First-principles data

Task: estimate the HSE06 hybrid DFT result for a Cl dopant on a S site in Ba2P2S6 [P21/c, No. 14] (Wyckoff position 4e at (0.14, 0.21, 0.96)) (remark: further charges may be stable).
Answer: (+/-) thermodynamic transition level above the valence band edge 2.11 eV and (+/-) thermodynamic transition level below the conduction band edge 2.19 eV

Task: estimate the r2SCAN shifted to the HSE06 gap + SOC result for CdAtBr [P21/m].
Answer: theoretical absorption onset energy minus bandgap 0.25 eV, absorption threshold for vertical transitions at α = 10 μm⁻¹ 2.94 eV, direct absorption coefficient at 589 nm 2.0 per μm and ideal solar cell efficiency for a 0.5 μm thick absorber with direct absorption only 19.1 %